Simulation summary

According to r²SCAN+rVV10, Sr2HfSe4 (#55) has a field gradient Vzz (Sr) of -4.42 ×10²¹ V/m², a field gradient's asymmetry (Sr) of 0.88, a quadrupole coupling size (Sr) of 32.6 MHz, a highest NQR line (Sr) of 5.07 MHz, a field gradient Vzz (Hf) of -20.7 ×10²¹ V/m² and a field gradient's asymmetry (Hf) of 0.30.